| crystal | symmetry | system | functional | lowest zone-centre optic mode frequency (negative when imaginary) [1/cm] |
|---|---|---|---|---|
| cubic In2PtPd | #225 | fixed PdNiIn2 cell | HSE06 hybrid DFT | 106.9 |